Computed values

Q: What does vdW-DF3-opt2 give for Ag2HfWO6 [R-3]?
A: The unit-cell volume (hexagonal axes, 30 atoms) is 366.7 Å³.

Task: estimate the HSE06 result for β-Ag3VO4.
Answer: unit-cell volume (Z = 2) 248.8 Å³

Q: What does r2SCAN give for K2BN2 [I4/mmm]?
A: The unit-cell volume (Z = 2) is 192.3 Å³ and the volume per atom is 19.23 Å³.

Q: What does HSE06+D3(BJ) give for Pt3TeSSe4 [P3m1] (remark: doubtful: it relaxed to a cell whose proportions differ from the given one's by over 8%)?
A: The unit-cell volume (9 atoms) is 173.1 Å³.

Task: estimate the r2SCAN result for WTiC [R3m].
Answer: unit-cell volume (hexagonal axes, 9 atoms) 113.6 Å³ and volume per atom 12.62 Å³

Q: What does r2SCAN+rVV10 give for LiSiB6 [Cmce]?
A: The unit-cell volume (Z = 8) is 561.9 Å³.

Q: What does PBEsol give for Cd5OSe4 [I-4m2]?
A: The unit-cell volume (Z = 2) is 500.5 Å³ and the volume per atom is 25.02 Å³.

Q: What does WC give for cubic GeTe [Fm-3m]?
A: The unit-cell volume is 207.3 Å³ and the number of formula units Z is 4.

Q: What does PET-MAD-S 1.6 (machine-learned potential) give for KI [Pm-3m]?
A: The unit-cell volume is 78.55 Å³ and the number of formula units Z is 1.

Q: What does r2SCAN give for MnFe4Hg [P4/nmm]?
A: The unit-cell volume (12 atoms) is 166.9 Å³.

Q: What does PBEsol+U give for ZnHfS3 [R-3c]?
A: The unit-cell volume (hexagonal axes) is 603.8 Å³, the number of formula units Z is 6 and the volume per atom is 20.13 Å³.

Task: estimate the PBEsol result for Nb2V2B3 [C2/m].
Answer: unit-cell volume 168.4 Å³, number of atoms in the cell 14 and volume per atom 12.03 Å³

Task: estimate the PBEsol result for CrWCo10 [Cm] (remark: doubtful: it relaxed to a cell whose proportions differ from the given one's by over 8%).
Answer: unit-cell volume (Z = 2) 256.5 Å³

Task: estimate the r2SCAN+rVV10 result for Ge2Te3 [P-31m].
Answer: unit-cell volume (Z = 2) 294.7 Å³

Q: What does PET-OMAD-S (machine-learned potential) give for In5Ga2As7 [I-4m2]?
A: The unit-cell volume is 745.5 Å³ and the number of atoms in the cell is 28.

Q: What does HSE06 give for Al3V2O8 [P2_1]?
A: The unit-cell volume (26 atoms) is 237.4 Å³.

Task: estimate the PBE result for VBO3 [C2/m].
Answer: unit-cell volume 160.2 Å³ and number of formula units Z 4

Q: What does MACE-MPA-0 (machine-learned potential) give for KSmS2 [R-3m]?
A: The unit-cell volume (hexagonal axes, 12 atoms) is 330.1 Å³ and the volume per atom is 27.51 Å³.

Q: What does r2SCAN give for BaV6O11 [P6_3/mmc]?
A: The unit-cell volume is 385.6 Å³ and the number of atoms in the cell is 36.

Q: What does r2SCAN+SOC give for Ti10PdPt [C2/m]?
A: The unit-cell volume is 393.9 Å³ and the number of atoms in the cell is 24.

Q: What does MACE-MPA-0 (machine-learned potential) give for Ti2Ag3 [I4/mmm]?
A: The unit-cell volume is 175.6 Å³ and the number of formula units Z is 2.

Task: estimate the AM05 result for Zr2NbMoN4 [Pmm2].
Answer: unit-cell volume 87.10 Å³, number of formula units Z 1 and volume per atom 10.89 Å³

Q: What does LDA give for MoAu3Zn2 [P4/mmm]?
A: The unit-cell volume is 90.74 Å³ and the number of atoms in the cell is 6.

Task: estimate the r2SCAN result for Ti4Cu2C2N [P-3m1].
Answer: unit-cell volume (9 atoms) 103.5 Å³ and volume per atom 11.50 Å³

Q: What does PBEsol give for Ba3HfTi2O9 [Amm2]?
A: The unit-cell volume is 396.9 Å³ and the number of atoms in the cell is 30.

Task: estimate the r2SCAN result for Bi2Cd6O9 [P2].
Answer: unit-cell volume (Z = 1) 254.5 Å³

Q: What does PET-OMat-S+D3(BJ) (machine-learned potential) give for CsSiS3 [P-1]?
A: The unit-cell volume is 275.3 Å³ and the number of atoms in the cell is 10.

Task: estimate the PET-OMAD-S (machine-learned potential) result for KAg2PS4 [I-42m].
Answer: unit-cell volume 350.4 Å³ and number of formula units Z 2

Q: What does PET-OMat-S (machine-learned potential) give for rock-salt CdO?
A: The unit-cell volume is 109.5 Å³, the number of atoms in the cell is 8 and the volume per atom is 13.69 Å³.

Q: What does r2SCAN give for ordered Mg0.5Hg0.5S [P-4m2]?
A: The unit-cell volume (4 atoms) is 97.00 Å³.

Task: estimate the r2SCAN result for MgIn2Se4 [P-42m].
Answer: unit-cell volume (7 atoms) 201.0 Å³

Q: What does r2SCAN+rVV10 give for CsZrTe2 [R-3m]?
A: The unit-cell volume (hexagonal axes) is 410.8 Å³ and the number of atoms in the cell is 12.